- Sc₂Te₃ [Fddd, No. 70], N_Te defect, site 16e at 0.38 0.12 0.12, in the growth that favours it most: r²SCAN+rVV10 with HSE06 band edges charge-state 0 formation energy (EF at the VB maximum) 1.77 eV, charge-state -1 formation energy (EF at the VB maximum) 1.78 eV
- SrSi₆N₈ [Imm2, No. 44], V_Si defect, site 4d at 0 0.37 0.49, in the growth that favours it most: r²SCAN with HSE06 band edges charge-state +1 formation energy (EF at the VB maximum) 7.30 eV, charge-state 0 formation energy (EF at the VB maximum) 8.05 eV, charge-state -1 formation energy (EF at the VB maximum) 9.31 eV, charge-state -2 formation energy (EF at the VB maximum) 11.11 eV, charge-state -3 formation energy (EF at the VB maximum) 13.95 eV, charge-state -4 formation energy (EF at the VB maximum) 18.09 eV